First-principles data

Formula  Symmetry  Method  Remark  Result
zinc-blende SiGe  F-43m  MACE-MPA-0 (machine-learned potential)  -  cell volume V (8 atoms) 173.6 Å³
Th2Se3  Pnma  DFT (r2SCAN)  -  cell volume (Z = 4) 529.8 Å³
Cd₅Te₆Zn  R3, rhombohedral  DFT (r2SCAN)  -  cell volume V (hexagonal axes, 36 atoms) 1226 Å³
CdI2-type tin(IV) selenide  -  DFT (LDA)  -  cell volume V (Z = 1) 73.37 Å³
CCl₂LaSc  P2₁/m, monoclinic  DFT (r2SCAN)  -  cell volume V 226.2 Å³; number of formula units Z 2
cesium silver bismuth chloride (Cs₂AgBiCl₆)  P4/mmm, tetragonal  MACE-MPA-0 (machine-learned potential)  -  cell volume V 348.0 Å³; number of atoms in the cell 10; volume per atom 34.80 Å³
AcBeCeN₃  P2₁/m, monoclinic  DFT (r2SCAN)  -  unit cell volume 184.2 Å³; number of atoms in the cell 12
Nb4As3P  C2  DFT-PBEsol  -  unit cell volume 267.8 Å³; number of formula units Z 2; volume per atom 16.74 Å³
F₆NiOs  R-3, rhombohedral  DFT-PBEsol  -  volume of the conventional unit cell (hexagonal axes) 296.5 Å³; number of formula units Z 3
Mo₂NbTa  P4/mmm, tetragonal  DFT-PBEsol  -  conventional cell volume 65.20 Å³; number of formula units Z 1; volume per atom 16.30 Å³
NaGaSi2O6  Pbcn  DFT (r2SCAN)  -  unit-cell volume 417.6 Å³; number of formula units Z 4; volume per atom 10.44 Å³
C₄Ta₃Zr  Cmmm, orthorhombic  optB88-vdW  -  unit cell volume (16 atoms) 185.5 Å³; volume per atom 11.59 Å³
In₂PdY₃  P-3m1, trigonal  DFT (r2SCAN)  -  conventional cell volume 149.9 Å³; number of atoms in the cell 6
BSeTa  R-3m, rhombohedral  r2SCAN+rVV10  -  volume of the unit cell (hexagonal axes, Z = 6) 270.5 Å³
L21 Mn₂SiTi  -  mBEEF  doubtful  volume of the unit cell (Z = 4) 187.4 Å³
Mg₄P₂Te  R-3m, rhombohedral  r2SCAN+rVV10  -  unit cell volume (hexagonal axes) 444.8 Å³; number of atoms in the cell 21; volume per atom 21.18 Å³